DFT results

## YbTe (Fm-3m, #225)
r²SCAN+rVV10 results
permittivity at 633 nm (ε1): 5.1
permittivity at 633 nm (ε2): 3.0

## YSc2Ru3 (P4/mmm)
DFT (r2SCAN) results
permittivity at 633 nm (ε1): 3.4
permittivity at 633 nm (ε2): 9.8

## Ir2FeW (Pmmm, #47)
DFT (r2SCAN) results
permittivity at 633 nm (ε1): 11
permittivity at 633 nm (ε2): 34

## Al2GaSc (P4/mmm, #123)
DFT (r2SCAN) results
permittivity at 633 nm (ε1): 12
permittivity at 633 nm (ε2): 40

## SrBaAs2 (Cm, #8)
r²SCAN+rVV10 results
permittivity at 633 nm (ε1): 9.9
permittivity at 633 nm (ε2): 5.5

## Mo14NbTa (Cmmm, #65)
DFT (r2SCAN) results
permittivity at 633 nm (ε1): -0.05
permittivity at 633 nm (ε2): 29

## Au8CuMg2 (Immm, #71)
DFT (r2SCAN) results
permittivity at 633 nm (ε1): -16
permittivity at 633 nm (ε2): 9.4

## GaRh2Y4 (R-3m, #166)
DFT (r2SCAN) results
permittivity at 633 nm (ε1): -0.67
permittivity at 633 nm (ε2): 11

## TaHfCN (R3m, #160)
DFT (r2SCAN) results
permittivity at 633 nm (ε1): -15
permittivity at 633 nm (ε2): 11

## PdTlTeO6 (P-31c, #163)
DFT (r2SCAN) results
permittivity at 633 nm (ε1): 5.5
permittivity at 633 nm (ε2): 2.5

## Au6AgCa2 (P-3m1, #164)
DFT (r2SCAN) results
permittivity at 633 nm (ε1): -12
permittivity at 633 nm (ε2): 11

## IrRu2Nb3 (Cmmm, #65)
DFT (r2SCAN) results
permittivity at 633 nm (ε1): 9.4
permittivity at 633 nm (ε2): 39

## Sr3Ca3Ag4 (Amm2)
DFT (r2SCAN) results
permittivity at 633 nm (ε1): -9.7
permittivity at 633 nm (ε2): 6.7

## Pd2RhSc5 (Pbam, #55)
DFT (r2SCAN) results
permittivity at 633 nm (ε1): -3.4
permittivity at 633 nm (ε2): 16

## Pd3CaO4 (Pm-3n, #223)
DFT (r2SCAN) results
permittivity at 633 nm (ε1): -0.73
permittivity at 633 nm (ε2): 13

## AuCu2Ti2 (P4/mbm, #127)
DFT (r2SCAN) results
permittivity at 633 nm (ε1): 3.1
permittivity at 633 nm (ε2): 26

## Sn2Ga3In2 (P-1, #2)
DFT (r2SCAN) results
permittivity at 633 nm (ε1): -32
permittivity at 633 nm (ε2): 29

## ZnHf6As2 (P-62m, #189)
DFT (r2SCAN) results
permittivity at 633 nm (ε1): 1.8
permittivity at 633 nm (ε2): 27

## GaPdCoTi (F-43m, #216)
DFT (r2SCAN) results
permittivity at 633 nm (ε1): 13
permittivity at 633 nm (ε2): 18

## ZnCuY (Pnma, #62)
DFT (r2SCAN) results
permittivity at 633 nm (ε1): -10
permittivity at 633 nm (ε2): 13

## Y2Rh3CuSi4 (P-4m2)
DFT (r2SCAN) results
permittivity at 633 nm (ε1): -5.5
permittivity at 633 nm (ε2): 10

## Al3IrSc3Ge2 (P-62m, #189)
DFT (r2SCAN) results
permittivity at 633 nm (ε1): 15
permittivity at 633 nm (ε2): 19

## MnTiAs (P-62m, #189)
DFT (r2SCAN) results
permittivity at 633 nm (ε1): 1.6
permittivity at 633 nm (ε2): 21

## In3Pt2Y2 (C2/m, #12)
DFT (r2SCAN) results
permittivity at 633 nm (ε1): -4.8
permittivity at 633 nm (ε2): 17

## SnAuP2 (C2/m, #12)
DFT (r2SCAN) results
permittivity at 633 nm (ε1): 2.7
permittivity at 633 nm (ε2): 16

## AuPdMg4La2 (Amm2, #38)
DFT (r2SCAN) results
permittivity at 633 nm (ε1): -9.3
permittivity at 633 nm (ε2): 22

## Eu2Os3B5 (C2)
DFT (r2SCAN) results
permittivity at 633 nm (ε1): 9.6
permittivity at 633 nm (ε2): 14

## Os4CaSi2 (Cmmm, #65)
DFT (r2SCAN) results
permittivity at 633 nm (ε1): 21
permittivity at 633 nm (ε2): 23

## Zn15Ag4Pd (P4/mmm, #123)
DFT (r2SCAN) results
permittivity at 633 nm (ε1): -22
permittivity at 633 nm (ε2): 19

## Sn4RhNi (I4/mcm, #140)
DFT (r2SCAN) results
permittivity at 633 nm (ε1): 0.97
permittivity at 633 nm (ε2): 22

## Sn4GaCa2 (I4/mmm, #139)
DFT (r2SCAN) results
permittivity at 633 nm (ε1): -22
permittivity at 633 nm (ε2): 15

## Mg4Pt2In5 (P2/m)
DFT (r2SCAN) results
permittivity at 633 nm (ε1): -27
permittivity at 633 nm (ε2): 20